Hf<sub>2</sub>CN [No. 141]; r2SCAN; ρ<sub>ab</sub> (phonon-limited, 300 K) 10.29 μΩ-cm; phonon contribution to the c-axis resistivity at 300 K 16.55 μΩ-cm; electron-phonon coupling constant λ 0.408; electron mean free path at 300 K 10.61 nm
TaTiW3 [I4mm]; r2SCAN; ρ<sub>ab</sub> (phonon-limited, 300 K) 10.71 μΩ-cm; phonon contribution to the c-axis resistivity at 300 K 20.57 μΩ-cm; electron-phonon coupling constant λ 0.521; electron mean free path at 300 K 6.321 nm
NbWMo<sub>2</sub>Si<sub>8</sub> [No. 123]; r2SCAN; ρ<sub>ab</sub> (phonon-limited, 300 K) 18.02 μΩ-cm; phonon contribution to the c-axis resistivity at 300 K 48.31 μΩ-cm; electron-phonon coupling constant λ 0.210; electron mean free path at 300 K 16.40 nm
vanadium [No. 229], uniaxial strain ε = -1.5% along [111]; PBEsol; ρ<sub>ab</sub> (phonon-limited, 300 K) 24.95 μΩ-cm; phonon contribution to the c-axis resistivity at 300 K 24.89 μΩ-cm; electron-phonon coupling constant λ 1.724; electron mean free path at 300 K 1.555 nm [observed: unstrained V (Im-3m): electron–phonon coupling constant 0.6 (empirical, from tunnelling or Tc measurements); unstrained V (bcc, Im-3m): resistivity 20.1 μΩ cm (300 K, recommended, pure, corrected for thermal expansion), resistivity 19 μΩ cm]
ZrAuAl<sub>2</sub> [No. 123], lattice fixed to that of ZrAuGa<sub>2</sub>; PBEsol; ρ<sub>ab</sub> (phonon-limited, 300 K) 16.47 μΩ-cm; phonon contribution to the c-axis resistivity at 300 K 13.46 μΩ-cm; electron-phonon coupling constant λ 0.332; electron mean free path at 300 K 9.412 nm
LaNi<sub>2</sub>Si [No. 166]; PBEsol; ρ<sub>ab</sub> (phonon-limited, 300 K) 14.07 μΩ-cm; phonon contribution to the c-axis resistivity at 300 K 46.70 μΩ-cm; electron-phonon coupling constant λ 0.419; electron mean free path at 300 K 6.377 nm
CdZrAg [No. 194]; r2SCAN; ρ<sub>ab</sub> (phonon-limited, 300 K) 100.5 μΩ-cm; phonon contribution to the c-axis resistivity at 300 K 14.90 μΩ-cm; electron-phonon coupling constant λ 0.497; electron mean free path at 300 K 4.891 nm
bcc tantalum, -0.5% biaxial strain parallel to (111); r2SCAN; ρ<sub>ab</sub> (phonon-limited, 300 K) 14.20 μΩ-cm; phonon contribution to the c-axis resistivity at 300 K 14.18 μΩ-cm; electron-phonon coupling constant λ 1.017; electron mean free path at 300 K 3.381 nm [observed: unstrained Ta (Im-3m): resistivity 13.5 μΩ cm (bulk), resistivity 12.4 μΩ cm (bulk), electron–phonon coupling constant 0.7 (tunnelling)]
NiAuSn<sub>2</sub> [No. 164]; PBEsol; ρ<sub>ab</sub> (phonon-limited, 300 K) 8.638 μΩ-cm; phonon contribution to the c-axis resistivity at 300 K 19.45 μΩ-cm; electron-phonon coupling constant λ 0.417; electron mean free path at 300 K 11.44 nm
TaV<sub>3</sub>Zn<sub>2</sub>C<sub>2</sub> [No. 156]; PBEsol (remark: doubtful); ρ<sub>ab</sub> (phonon-limited, 300 K) 90.32 μΩ-cm; phonon contribution to the c-axis resistivity at 300 K 108.4 μΩ-cm; electron-phonon coupling constant λ 0.435; electron mean free path at 300 K 3.784 nm
CaLa<sub>2</sub>Se<sub>3</sub> [No. 164], lattice fixed to that of BaLa<sub>2</sub>Se<sub>3</sub>; r2SCAN; ρ<sub>ab</sub> (phonon-limited, 300 K) 57.75 μΩ-cm; phonon contribution to the c-axis resistivity at 300 K 786.6 μΩ-cm; electron-phonon coupling constant λ 0.388; electron mean free path at 300 K 4.417 nm
Y<sub>2</sub>LiSb<sub>4</sub> [No. 115]; r2SCAN; ρ<sub>ab</sub> (phonon-limited, 300 K) 17.76 μΩ-cm; phonon contribution to the c-axis resistivity at 300 K 110.6 μΩ-cm; electron-phonon coupling constant λ 0.462; electron mean free path at 300 K 7.550 nm
RhB [P-6m2]; PBEsol; ρ<sub>ab</sub> (phonon-limited, 300 K) 37.87 μΩ-cm; phonon contribution to the c-axis resistivity at 300 K 78.36 μΩ-cm; electron-phonon coupling constant λ 0.489; electron mean free path at 300 K 4.911 nm